According to LDA+U, BaCuNiF6 (C2, #5) (remark: another spin order may be lower) has a magnetic moment per formula unit of 3.00 μB. According to PBEsol, Y6Hf12Ga4N9 (C2/m, #12) has a total magnetic moment of 0.00 μB/formula unit.